Simulation summary

Crystal  Symmetry  Method  Result
chalcopyrite LiInSe₂  -  r²SCANh  cell volume V (Z = 4) 418.6 Å³
TaNb₂As₅  Cmc2₁  r²SCAN  cell volume V (Z = 4) 681.0 Å³
CsZr₄O₃N₃  P2₁/m  r²SCAN  cell volume V 360.1 Å³; number of atoms in the cell 22
CaAgP  P63/mmc  GGA-PBEsol  cell volume V (6 atoms) 121.0 Å³